Computed values

According to DFT (r2SCAN), W on O-terminated diamond(110) has a γ_int of -0.44 J m-2.